Simulation summary

Task: estimate the r²SCAN result for CeZnTl in P63/mmc.
Answer: formation energy relative to the convex hull 40 meV atom⁻¹, cohesive energy of the solid 2.90 eV per atom, electronic DOS g(E_F) 0.34 per eV per atom, bare electronic specific heat coefficient γ 2.43 mJ/(mol K²), D_calc 9.02 g cm⁻³ and energy of formation including the spin-orbit interaction -0.426 eV per atom

Task: estimate the r²SCAN result for LaSc4Si4 in P212121.
Answer: formation energy relative to the convex hull 28 meV atom⁻¹, cohesive energy of the solid 5.12 eV per atom, electronic DOS g(E_F) 0.72 per eV per atom, bare electronic specific heat coefficient γ 15.21 mJ/(mol K²) and D_calc 3.84 g cm⁻³

Task: estimate the r²SCAN result for Zn3Pt2Sr2 in No. 12.
Answer: formation energy relative to the convex hull 17 meV atom⁻¹, cohesive energy of the solid 3.44 eV per atom, electronic DOS g(E_F) 0.40 per eV per atom, bare electronic specific heat coefficient γ 6.58 mJ/(mol K²), D_calc 8.34 g cm⁻³ and energy of formation including the spin-orbit interaction -0.655 eV per atom

Q: What does r²SCAN give for AlIr5Y2B2 in No. 127?
A: The formation energy relative to the convex hull is 12 meV atom⁻¹, the cohesive energy of the solid is 6.86 eV per atom, the electronic DOS g(E_F) is 0.18 per eV per atom, the bare electronic specific heat coefficient γ is 4.3 mJ/(mol K²), the D_calc is 13.82 g cm⁻³ and the energy of formation including the spin-orbit interaction is -0.854 eV per atom.

Q: What does r²SCAN give for Pd2LaSrGe4 in No. 38?
A: The formation energy relative to the convex hull is 22 meV atom⁻¹, the cohesive energy of the solid is 4.45 eV per atom, the electronic DOS g(E_F) is 0.38 per eV per atom, the bare electronic specific heat coefficient γ is 7.20 mJ/(mol K²) and the D_calc is 7.07 g cm⁻³.

Q: What does r²SCAN give for Pd2Sr2Si in No. 43?
A: The formation energy relative to the convex hull is 0.0 meV atom⁻¹, the cohesive energy of the solid is 4.04 eV per atom, the electronic DOS g(E_F) is 0.12 per eV per atom, the bare electronic specific heat coefficient γ is 1.40 mJ/(mol K²) and the D_calc is 5.88 g cm⁻³.

Q: What does r²SCAN give for Sr3CaAu in Cm?
A: The formation energy relative to the convex hull is 16 meV atom⁻¹, the cohesive energy of the solid is 2.54 eV per atom, the electronic DOS g(E_F) is 0.88 per eV per atom, the bare electronic specific heat coefficient γ is 10.35 mJ/(mol K²), the D_calc is 3.89 g cm⁻³ and the energy of formation including the spin-orbit interaction is -0.364 eV per atom.

Q: What does r²SCAN give for Ba4Mg3Zn in P4/mmm?
A: The formation energy relative to the convex hull is 36 meV atom⁻¹, the cohesive energy of the solid is 1.92 eV per atom, the electronic DOS g(E_F) is 0.77 per eV per atom, the bare electronic specific heat coefficient γ is 14.56 mJ/(mol K²) and the D_calc is 3.59 g cm⁻³.

Q: What does r2SCAN+rVV10 give for Bi3Fe2La7 in No. 65?
A: The formation energy relative to the convex hull is 157 meV atom⁻¹, the cohesive energy of the solid is 4.47 eV per atom, the electronic DOS g(E_F) is 0.50 per eV per atom, the bare electronic specific heat coefficient γ is 14.0 mJ/(mol K²), the D_calc is 8.08 g cm⁻³ and the energy of formation including the spin-orbit interaction is -0.523 eV per atom.

Task: estimate the r²SCAN result for Nb2ScBa3O9 in No. 164.
Answer: formation energy relative to the convex hull 6 meV atom⁻¹, cohesive energy of the solid 6.55 eV per atom, electronic DOS g(E_F) 0.23 per eV per atom, bare electronic specific heat coefficient γ 8.2 mJ/(mol K²) and D_calc 6.25 g cm⁻³

Task: estimate the r²SCAN result for Cu2PtRh in No. 12.
Answer: formation energy relative to the convex hull 54 meV atom⁻¹, cohesive energy of the solid 4.80 eV per atom, electronic DOS g(E_F) 0.88 per eV per atom, bare electronic specific heat coefficient γ 8.28 mJ/(mol K²), D_calc 13.36 g cm⁻³ and energy of formation including the spin-orbit interaction -0.071 eV per atom

Task: estimate the r²SCAN result for Ga5CuCa in No. 123.
Answer: formation energy relative to the convex hull 121 meV atom⁻¹, cohesive energy of the solid 3.10 eV per atom, electronic DOS g(E_F) 0.35 per eV per atom, bare electronic specific heat coefficient γ 5.81 mJ/(mol K²) and D_calc 5.96 g cm⁻³

Q: What does r²SCAN give for Al14Co3Y2 in No. 194?
A: The formation energy relative to the convex hull is 0.0 meV atom⁻¹, the cohesive energy of the solid is 4.27 eV per atom, the electronic DOS g(E_F) is 0.36 per eV per atom, the bare electronic specific heat coefficient γ is 16.0 mJ/(mol K²) and the D_calc is 4.12 g cm⁻³.

Task: estimate the r²SCAN result for NiIr2Si in No. 140.
Answer: formation energy relative to the convex hull 2 meV atom⁻¹, cohesive energy of the solid 6.33 eV per atom, electronic DOS g(E_F) 0.43 per eV per atom, bare electronic specific heat coefficient γ 4.04 mJ/(mol K²), D_calc 15.12 g cm⁻³ and energy of formation including the spin-orbit interaction -0.419 eV per atom

Task: estimate the r²SCAN result for Rb5Pu3O12 in P-62m.
Answer: formation energy relative to the convex hull 12 meV atom⁻¹, cohesive energy of the solid 4.81 eV per atom, electronic DOS g(E_F) 0.23 per eV per atom, bare electronic specific heat coefficient γ 10.6 mJ/(mol K²), D_calc 5.96 g cm⁻³ and energy of formation including the spin-orbit interaction -2.506 eV per atom

Task: estimate the r²SCAN result for V7S8 in No. 2.
Answer: formation energy relative to the convex hull 8 meV atom⁻¹, cohesive energy of the solid 5.06 eV per atom, electronic DOS g(E_F) 0.08 per eV per atom, bare electronic specific heat coefficient γ 2.7 mJ/(mol K²) and D_calc 4.18 g cm⁻³
Experimentally, V7S8 (eliopoulosite, P3221) has a density of 4.545 g/cm³ (single crystal, from X-ray cell and empirical formula with minor Ni, Fe, Co, Mo, X-ray density).

Q: What does r²SCAN give for Pt2Zr6P in No. 189?
A: The formation energy relative to the convex hull is 74 meV atom⁻¹, the cohesive energy of the solid is 6.32 eV per atom, the electronic DOS g(E_F) is 0.82 per eV per atom, the bare electronic specific heat coefficient γ is 17.46 mJ/(mol K²), the D_calc is 9.01 g cm⁻³ and the energy of formation including the spin-orbit interaction is -0.893 eV per atom.

Q: What does r²SCAN give for CoYC2 in No. 9?
A: The formation energy relative to the convex hull is 0.0 meV atom⁻¹, the cohesive energy of the solid is 6.41 eV per atom, the electronic DOS g(E_F) is 0.19 per eV per atom, the bare electronic specific heat coefficient γ is 1.80 mJ/(mol K²) and the D_calc is 5.96 g cm⁻³.

Q: What does r²SCAN give for NiAs-type ZrTe?
A: The formation energy relative to the convex hull is 82 meV atom⁻¹, the cohesive energy of the solid is 4.94 eV per atom, the electronic DOS g(E_F) is 0.38 per eV per atom, the bare electronic specific heat coefficient γ is 1.78 mJ/(mol K²), the D_calc is 7.53 g cm⁻³ and the energy of formation including the spin-orbit interaction is -0.948 eV per atom.

Task: estimate the r2SCAN+rVV10 result for FeYB in No. 129.
Answer: formation energy relative to the convex hull 19 meV atom⁻¹, cohesive energy of the solid 5.51 eV per atom, electronic DOS g(E_F) 0.58 per eV per atom, bare electronic specific heat coefficient γ 4.11 mJ/(mol K²) and D_calc 5.47 g cm⁻³

Task: estimate the r²SCAN result for Sn3Pt4MgBa2 in No. 115.
Answer: formation energy relative to the convex hull 51 meV atom⁻¹, cohesive energy of the solid 4.68 eV per atom, electronic DOS g(E_F) 0.58 per eV per atom, bare electronic specific heat coefficient γ 13.6 mJ/(mol K²), D_calc 9.94 g cm⁻³ and energy of formation including the spin-orbit interaction -0.822 eV per atom

Task: estimate the r²SCAN result for BiRh2Y5 in No. 140.
Answer: formation energy relative to the convex hull 25 meV atom⁻¹, cohesive energy of the solid 4.99 eV per atom, electronic DOS g(E_F) 0.80 per eV per atom, bare electronic specific heat coefficient γ 15.04 mJ/(mol K²), D_calc 6.89 g cm⁻³ and energy of formation including the spin-orbit interaction -0.757 eV per atom

Q: What does r²SCAN give for Rh5Pt4 in I4/mmm?
A: The formation energy relative to the convex hull is 5 meV atom⁻¹, the cohesive energy of the solid is 5.57 eV per atom, the electronic DOS g(E_F) is 1.64 per eV per atom, the bare electronic specific heat coefficient γ is 34.83 mJ/(mol K²), the D_calc is 16.54 g cm⁻³ and the energy of formation including the spin-orbit interaction is -0.024 eV per atom.

Q: What does r²SCAN give for Pt3SrSi2 in No. 191?
A: The formation energy relative to the convex hull is 67 meV atom⁻¹, the cohesive energy of the solid is 5.59 eV per atom, the electronic DOS g(E_F) is 0.60 per eV per atom, the bare electronic specific heat coefficient γ is 8.46 mJ/(mol K²), the D_calc is 11.45 g cm⁻³ and the energy of formation including the spin-orbit interaction is -0.870 eV per atom.

Task: estimate the r²SCAN result for HfFeTlS3 in No. 63.
Answer: formation energy relative to the convex hull 35 meV atom⁻¹, cohesive energy of the solid 4.76 eV per atom, electronic DOS g(E_F) 0.21 per eV per atom, bare electronic specific heat coefficient γ 3.00 mJ/(mol K²), D_calc 6.86 g cm⁻³ and energy of formation including the spin-orbit interaction -1.068 eV per atom

Task: estimate the r²SCAN result for Sn4Ni2Y3 in No. 12.
Answer: formation energy relative to the convex hull 9 meV atom⁻¹, cohesive energy of the solid 4.54 eV per atom, electronic DOS g(E_F) 0.51 per eV per atom, bare electronic specific heat coefficient γ 10.80 mJ/(mol K²), D_calc 7.01 g cm⁻³ and energy of formation including the spin-orbit interaction -0.684 eV per atom

Q: What does r²SCAN give for Ni7MnAs2 in No. 139?
A: The formation energy relative to the convex hull is 49 meV atom⁻¹, the cohesive energy of the solid is 4.34 eV per atom, the electronic DOS g(E_F) is 0.62 per eV per atom, the bare electronic specific heat coefficient γ is 14.5 mJ/(mol K²) and the D_calc is 8.24 g cm⁻³.

Task: estimate the r2SCAN+U result for MnTeO4 in No. 65.
Answer: formation energy relative to the convex hull 62 meV atom⁻¹, electronic DOS g(E_F) 0.15 per eV per atom, bare electronic specific heat coefficient γ 2.04 mJ/(mol K²), D_calc 5.72 g cm⁻³ and energy of formation including the spin-orbit interaction -1.464 eV per atom

Q: What does r²SCAN give for Ga9Pt2Ho3 in No. 71 (remark: 4f levels left out)?
A: The formation energy relative to the convex hull is 15 meV atom⁻¹, the electronic DOS g(E_F) is 0.27 per eV per atom, the bare electronic specific heat coefficient γ is 9.0 mJ/(mol K²), the D_calc is 9.95 g cm⁻³ and the energy of formation including the spin-orbit interaction is -0.749 eV per atom.

Q: What does r²SCAN give for IrNbTaZr in No. 216?
A: The formation energy relative to the convex hull is 104 meV atom⁻¹, the cohesive energy of the solid is 7.25 eV per atom, the electronic DOS g(E_F) is 0.78 per eV per atom, the bare electronic specific heat coefficient γ is 7.36 mJ/(mol K²), the D_calc is 13.26 g cm⁻³ and the energy of formation including the spin-orbit interaction is -0.458 eV per atom.

Q: What does r²SCAN give for CaYIn4 in Pmmm?
A: The formation energy relative to the convex hull is 78 meV atom⁻¹, the cohesive energy of the solid is 3.15 eV per atom, the electronic DOS g(E_F) is 0.45 per eV per atom, the bare electronic specific heat coefficient γ is 6.30 mJ/(mol K²) and the D_calc is 6.29 g cm⁻³.

Q: What does r²SCAN give for PtNiCa2P2 in No. 26?
A: The formation energy relative to the convex hull is 7 meV atom⁻¹, the cohesive energy of the solid is 4.70 eV per atom, the electronic DOS g(E_F) is 0.10 per eV per atom, the bare electronic specific heat coefficient γ is 1.44 mJ/(mol K²), the D_calc is 5.87 g cm⁻³ and the energy of formation including the spin-orbit interaction is -1.145 eV per atom.